DFT results

- monoclinic NpTi2O6 (neptunium titanium oxide) (C2/m): Boltzmann equation in the hybrid HSE06 (remark: without scattering by spins) anisotropy factor κ_lat(max)/κ_lat(min) at T = 300 K from the BTE with the HSE06 hybrid functional 1.71, lattice thermal conductivity along the least conductive direction at 300 K (BTE, HSE06) 4.93 W/m-K, average lattice thermal conductivity at 300 K (HSE06) 6.34 W/m-K